First-principles data

Compound, Space group, Theory, Result
Y3Lu3Ru4Ni2, I4/mmm, HSE06 hybrid DFT, conventional cell volume 451.3 Å³; number of atoms in the cell 24
tantalum phosphide (TaP), "I4_1md, tetragonal", r2SCAN+SOC, conventional cell volume (8 atoms) 125.7 Å³
Zn6SSe5, R3, optB88-vdW, "conventional cell volume (hexagonal axes, 36 atoms) 842.6 Å³"
cuprite copper(I) oxide, -, r2SCAN+rVV10, conventional cell volume 75.66 Å³; number of atoms in the cell 6
KAgNi2F6, "Fm-3m, cubic", DFT (PBE), conventional cell volume (Z = 4) 524.0 Å³
Sr2PdGa3, "P-6m2, hexagonal", DFT-LDA, conventional cell volume 141.3 Å³; number of formula units Z 1
CuCo2Se3, "P2/m, monoclinic", r2SCAN+rVV10, conventional cell volume (Z = 12) 1151 Å³
Zn3CdIn2P2N8, "P1, triclinic", HISS, conventional cell volume 187.8 Å³; number of formula units Z 1